- Ti3CrIr2 (Cmmm), 193Ir Mössbauer spectrum: r2SCAN isomer shift against Ir metal (Ir) 1.54 mm/s
- cubic ZnZr7 (Fm-3m): r2SCAN volume 22.2 Å³/atom
- La3Cu2Al7 (R-3m): r2SCAN elastic constant (C11) 146 GPa, elastic constant (C12) 39.2 GPa, elastic constant (C13) 54.7 GPa, elastic constant (C33) 143 GPa, elastic constant (C44) 66.3 GPa, elastic constant (C14) -8.4 GPa
- GdTl3 (Pm-3m): r2SCAN reflectance (450 nm) 62 %, reflectance (550 nm) 72 %, reflectance (633 nm) 73 %, reflectance (650 nm) 73 %